crystal	symmetry	method	direction-averaged hole mass m<sub>h</sub> (harmonic mean) [m_0]
NaLi<sub>5</sub>O<sub>6</sub>	R32	hybrid DFT (HSE06)	1.974